compound & space group & theory & result \\
\hline
GaYIn & P$\bar{6}$2m & PET-OMAD-S (machine-learned potential) & cell volume 199.4 Å³; number of atoms in the cell 9 \\
Nb$_{17}$Hf$_{16}$Ge$_{15}$ & Cm & r²SCAN & unit-cell volume 1758 Å³; number of formula units Z 2 \\
BiTe & Fm$\bar{3}$m & r²SCAN & cell volume (Z = 4) 270.7 Å³ \\
PtNi2B & Cmcm & r²SCAN+rVV10 & cell volume (Z = 4) 165.4 Å³ \\
NaInO & P4/mmm & PBEsol & cell volume V (Z = 1) 49.64 Å³ \\
AlAg$_2$Li & P4/mmm & PBE & unit cell volume (Z = 1) 64.01 Å³ \\
NiV6Te6 & P-62m & r²SCAN+rVV10 & unit cell volume (Z = 1) 270.7 Å³; volume per atom 20.82 Å³ \\
LaCoGe3 & I4mm & optB88-vdW & unit cell volume (Z = 2) 196.1 Å³ \\